DFT results

Crystal; Space group; Method; Result
Na₂CdGeSe₂S₂; #5; HSE; calculated electronic band gap 2.7 eV
zirconium titanium antimonide ZrTiSb₂; #4; r²SCAN; "imaginary part of the dielectric constant due to interband transitions at 3 eV 16; imaginary part of the dielectric constant due to interband transitions at 5 eV 14"